DFT results

DFT (r2SCAN) run on B2 Ba2 Ca1 S6 (C2/m, monoclinic) finished: single-axis rms displacement u_rms (Ba, 298 K) = 0.121 Å, single-axis rms displacement u_rms (Ca, 298 K) = 0.113 Å, single-axis rms displacement u_rms (B, 298 K) = 0.103 Å, single-axis rms displacement u_rms (S, 298 K) = 0.124 Å
DFT (r2SCAN) run on Fe8N (I4/mmm) finished: minimum iron–nitrogen bond distance d_min = 1.84 Å, shortest Fe–Fe bond length = 2.44 Å
SevenNet-l3i5 (machine-learned potential) run on Fe6 Ga2 N1 (P4/mmm, tetragonal) finished: C44 = 64.80 GPa, ν (Hill average) = 0.368, polycrystalline P-wave velocity = 5.825 km s⁻¹, isotropic aggregate V_S = 2.662 km s⁻¹, θ_D from the mean sound velocity = 398.4 K
DFT (r2SCAN) run on La2Au5Si3 (Ibam) finished: mean Bader charge on lanthanum atoms = 1.68 e, mean Bader charge on gold atoms = -0.95 e, mean Bader charge on silicon atoms = 0.46 e